{"formula": "RbSrBi", "sg": "Pnma", "xc": "r2SCAN, quasi-harmonic to first order", "average linear CTE at room temperature (r2SCAN) [ppm/K]": 19.8, "mode-averaged Grüneisen parameter at room temperature calculated with the r²SCAN functional": 1.21, "αV BT (300 K, r²SCAN) [MPa/K]": 1.11}
{"formula": "LuOs2Si2", "sg": "I4/mmm", "xc": "r2SCAN, quasi-harmonic to first order", "average linear CTE at room temperature (r2SCAN) [ppm/K]": 6.5, "linear thermal expansivity α averaged from 300 K to 1000 K using the r2SCAN meta-GGA [ppm/K]": 7.0, "mode-averaged Grüneisen parameter at room temperature calculated with the r²SCAN functional": 1.58, "αV BT (300 K, r²SCAN) [MPa/K]": 3.61}